{"formula": "Sr4CoHfO8", "sg": "Cmmm", "case": "(010) surface, ending in O over O and 2 Sr, from the bulk band edges", "xc": "r2SCAN+U", "surface ionization energy [eV]": 4.2}
{"formula": "(1-10)-oriented C20H28N4NiO14 surface", "sg": "P-1", "case": "terminated by H over H2N (out of CH4ON), 2 C (out of C4H), C2H (out of C4H), CH2O (out of CH4ON), HO and N, from the bulk band edges", "xc": "HSE06", "surface ionization energy [eV]": 5.9}
{"formula": "(001)-oriented K6Co2O7 surface", "sg": "P2_1/c", "case": "terminated by O over K and CoO, from the bulk band edges", "xc": "r2SCAN+U", "surface ionization energy [eV]": 4.2}
{"formula": "(010)-oriented Ag2GeO3 surface", "sg": "P2_12_12_1", "case": "terminated by O over O and AgGe, from the bulk band edges", "xc": "r²SCAN", "surface ionization energy [eV]": 5.7}
{"formula": "(001)-oriented AgInAl2As2S2 surface", "sg": "P-4m2", "xc": "r2SCAN+rVV10", "surface ionization energy [eV]": 5.5}
{"formula": "(11-1)-oriented Fe2GeO5 surface", "sg": "P2/m", "xc": "r²SCAN", "surface ionization energy [eV]": 5.9}
{"formula": "(010)-oriented wolframite-type MnWO4 surface", "case": "terminated by 2 O over Mn, from the bulk band edges", "xc": "r2SCAN+U", "surface ionization energy [eV]": 6.0}
{"formula": "(10-10)-oriented RbTaO3 surface", "sg": "P6_3/mmc", "xc": "r²SCAN", "surface ionization energy [eV]": 4.7}
{"formula": "Sn2S3", "case": "neutral Sn vacancy (6-fold site) in a sheet, 30-atom cell", "xc": "r²SCAN", "remark": "doubtful", "ionization potential [eV]": 6.0}
{"formula": "Ba2V2Te2O11", "sg": "P21/m", "case": "(100) surface, ending in 2 O over 2 Ba, from the bulk band edges", "xc": "r²SCAN", "surface ionization energy [eV]": 5.9}
{"formula": "MnFe3O5", "sg": "Cmcm", "case": "(001) surface, ending in O over Fe, from the bulk band edges", "xc": "r2SCAN+U", "surface ionization energy [eV]": 5.4}
{"formula": "PbZnSeTe", "case": "sheet, two layers, parallel, Se over Zn", "xc": "v2-sregTM", "remark": "doubtful", "ionization potential [eV]": 5.4}